According to r2SCAN, strontium copper oxide (SrCu2O3) in P2/m has a cell parameter a of 3.938 Å, a cell parameter along the b axis of 3.514 Å, a c of 6.077 Å, a D_calc of 5.484 g/cc, a mean distance to the closest neighbouring atom of 2.016 Å and a mean nearest-neighbour (NN) distance of strontium for a coordination number of 8 of 2.635 Å.